According to HSE03, Co₂ScSn (space group Fm3̄m) (remark: doubtful) has a volume of the conventional unit cell (Z = 4) of 259.9 Å³.
At the DFT (r2SCAN) level, CHf₄N₃ (space group R3̄m) shows a cell volume V (hexagonal axes, 24 atoms) of 283.4 Å³ and a volume per atom of 11.81 Å³.